{"compound": "ScZrTi2As2", "space_group": "I4mm", "method": "r²SCAN", "distance to the convex hull [meV per atom]": 0.0, "energy of cohesion [eV atom⁻¹]": 5.25, "DOS(EF) [per eV per atom]": 0.38, "band value of the electronic specific heat coefficient [mJ/(mol K²)]": 5.40, "ρ [g/cm3]": 5.94}
{"compound": "Ca3Y3Si4", "space_group": "Amm2", "method": "r²SCAN", "distance to the convex hull [meV per atom]": 60, "energy of cohesion [eV atom⁻¹]": 4.38, "DOS(EF) [per eV per atom]": 0.45, "band value of the electronic specific heat coefficient [mJ/(mol K²)]": 10.6, "ρ [g/cm3]": 3.36}
{"compound": "ZrCoP", "space_group": "P21/m", "method": "r²SCAN", "distance to the convex hull [meV per atom]": 39, "energy of cohesion [eV atom⁻¹]": 5.70, "DOS(EF) [per eV per atom]": 0.35, "band value of the electronic specific heat coefficient [mJ/(mol K²)]": 2.49, "ρ [g/cm3]": 7.26}
{"compound": "Zr3Co8In", "space_group": "P3m1", "method": "r²SCAN", "distance to the convex hull [meV per atom]": 53, "energy of cohesion [eV atom⁻¹]": 4.96, "DOS(EF) [per eV per atom]": 0.96, "band value of the electronic specific heat coefficient [mJ/(mol K²)]": 27.1, "ρ [g/cm3]": 8.54}
{"compound": "Sc2C", "space_group": "P-3m1", "method": "r²SCAN", "S_vib(50 K) [J/(mol K)]": 2.4, "S_vib(100 K) [J/(mol K)]": 12.6, "S_vib(200 K) [J/(mol K)]": 39.6, "S_vib(298 K) [J/(mol K)]": 62.1, "S_vib(600 K) [J/(mol K)]": 109.2, "S_vib(1000 K) [J/(mol K)]": 146.4}
{"compound": "TaVPd10", "space_group": "C2/m", "method": "PBEsol+DMFT", "coefficient of the T-linear term in the electronic heat capacity [mJ/(mol K²)]": 56.26}
{"compound": "Sr3Ti2RuO9", "space_group": "P-3m1", "method": "r²SCAN", "distance to the convex hull [meV per atom]": 0.0, "energy of cohesion [eV atom⁻¹]": 6.10, "DOS(EF) [per eV per atom]": 0.17, "band value of the electronic specific heat coefficient [mJ/(mol K²)]": 6.1, "ρ [g/cm3]": 5.58}
{"compound": "Ta4CrW3N4", "space_group": "I4mm", "system": "-1.5% biaxial strain in the (001) plane", "method": "PBEsol+DMFT", "remark": "doubtful: the k-mesh, or the interpolation on it, may be too coarse", "coefficient of the T-linear term in the electronic heat capacity [mJ/(mol K²)]": 11.33}